Task: estimate the HSE06@PBE result for Zn2STe [P-4m2, No. 115] (+3.6% (001) biaxial strain).
Answer: calculated E_g 1.89 eV
Experimentally, unstrained ZnS0.5Te0.5 (alloy) has a band gap of 2.36 eV.

Task: estimate the DFT-r2SCAN result for α-cristobalite silicon dioxide [P4_12_12, No. 92].
Answer: calculated E_g 6.33 eV
As measured, SiO2 (quartz, P3121) has a band gap of 9.0 eV (approximate).

Task: estimate the r²SCAN+U result for LiCoNbO4 [P4122].
Answer: calculated E_g 3.15 eV

Q: What does DFT-HSE06 give for Pb4SnTe5 [I4/mmm]?
A: The calculated E_g is 0.84 eV.
As measured, Pb0.8Sn0.2Te (alloy, Fm-3m) has a band gap of 0.21 eV (300 K, p-type, near-surface region, from extrapolation of capacitance curve, electrolyte capacitance-voltage).

Task: estimate the DFT-PBE result for Mg4Cd2In2Te [I4/mmm, No. 139].
Answer: calculated E_g 0.00 eV

Q: What does DFT-PBE give for CoNi3 [P6_3/mmc, No. 194]?
A: The calculated E_g is 0.00 eV.

Q: What does DFT-HSE06 give for Na2ZnNCl [P4/mmm, No. 123]?
A: The calculated E_g is 2.26 eV.

Q: What does DFT-HSE06 give for CsBaUZrO6 [P-42_1m, No. 113]?
A: The calculated E_g is 3.75 eV.

Task: estimate the G0W0 with spin-orbit coupling result for Rb2Hg3Se4 [Cm, No. 8].
Answer: calculated E_g 1.60 eV

Q: What does DFT-HSE06 give for K2Na3Au5H15 [I4/mmm, No. 139]?
A: The calculated E_g is 1.26 eV.

Task: estimate the DFT (LDA) result for SnGe3Se4 [Pm, No. 6] (strained +3.38% in shear between [010] and [001]).
Answer: calculated E_g 0.53 eV

Q: What does DFT-HSE06 give for TiSi2C3 [P3m1, No. 156]?
A: The calculated E_g is 2.07 eV.